Simulation summary

compound & symmetry & method & result \\
\hline
CsPbI2Br & Pnma & MS2 & volume of the conventional unit cell (Z = 4) 906.8 Å³ \\
ZrTi$_2$N$_3$ & P4/nmm & HISS & volume of the conventional unit cell 122.6 Å³; number of atoms in the cell 12 \\